Simulation summary

| compound | space group | functional | result |
|---|---|---|---|
| CuFeO8P2Rb | P21/c | r2SCAN+U | average partial charge on rubidium by Bader partitioning 0.90 e; average partial charge on copper by Bader partitioning 1.27 e; average partial charge on iron by Bader partitioning 2.07 e; average partial charge on phosphorus by Bader partitioning 3.87 e; average partial charge on oxygen by Bader partitioning -1.50 e |
| BTaV2 | Cmcm | DFT-r2SCAN | average partial charge on tantalum by Bader partitioning 0.53 e; average partial charge on vanadium by Bader partitioning 0.60 e; average partial charge on boron by Bader partitioning -1.74 e |
| MgCrF4 | C2/c | r2SCAN+U | average partial charge on magnesium by Bader partitioning 1.80 e; average partial charge on chromium by Bader partitioning 1.60 e; average partial charge on fluorine by Bader partitioning -0.85 e |
| Mg2Ir2P | P4/mbm | DFT-r2SCAN | average partial charge on magnesium by Bader partitioning 1.61 e; average partial charge on iridium by Bader partitioning -1.48 e; average partial charge on phosphorus by Bader partitioning -0.25 e |
| Ag2Au8Pd | C2/m | DFT-r2SCAN | average partial charge on palladium by Bader partitioning 0.08 e; average partial charge on silver by Bader partitioning 0.27 e; average partial charge on gold by Bader partitioning -0.08 e |
| Ba2V3O8(OH) | P21/m | r2SCAN+U | average partial charge on barium by Bader partitioning 1.67 e; average partial charge on vanadium by Bader partitioning 2.17 e; average partial charge on oxygen by Bader partitioning -1.16 e; average partial charge on hydrogen by Bader partitioning 0.63 e |
| SrNi4As2 | R-3m | DFT-r2SCAN | average partial charge on strontium by Bader partitioning 1.36 e; average partial charge on nickel by Bader partitioning 0.00 e; average partial charge on arsenic by Bader partitioning -0.69 e |
| InSb3Sn2 | I4/mmm | r2SCAN+rVV10 | average partial charge on indium by Bader partitioning 0.47 e; average partial charge on tin by Bader partitioning 0.37 e; average partial charge on antimony by Bader partitioning -0.40 e |